Formula & Space group & Functional & r2SCAN molecular adsorption energy of NH₃ [eV] \\
\hline
Hf₃AlO(010) & Cmcm & r2SCAN meta-GGA & -1.23 \\